| Formula | Space group | Functional | Result |
|---|---|---|---|
| orthorhombic Ag5InGa2 | Immm | r2SCAN | unscreened plasma energy of free electrons 7.10 eV; least unscreened plasma energy over polarisations 6.95 eV; lowest plasmon 10.24 eV; plasmonic quality −ε1/ε2 at 633 nm 1.5; sunlight absorbed by an opaque piece 19 %; daylight through a 10 nm film 22 % |
| YWMnSi2 | I-4m2 | r2SCAN | unscreened plasma energy of free electrons 2.70 eV; least unscreened plasma energy over polarisations 2.13 eV; lowest plasmon 18.39 eV; sunlight absorbed by an opaque piece 49 %; daylight through a 10 nm film 25 %; width of hyperbolic range 0.00 eV |